Simulation summary

Q: What does r2SCAN give for AlNi5Se8 (space group F-43m, No. 216)?
A: The volume of the unit cell (Z = 4) is 1053 Å³.